First-principles data

MgBe2S3 in Cmc21 was studied in r2SCAN+rVV10, where its Debye-averaged speed of sound equals 4.80 km s⁻¹, its highest acoustic velocity v_max over all propagation directions equals 8.02 km s⁻¹, its minimum acoustic velocity v_min over all propagation directions equals 4.03 km s⁻¹, its Z_ac (polycrystalline) equals 18.0 MRayl and its κ_min (Cahill, 300 K) equals 1.13 W/(m·K).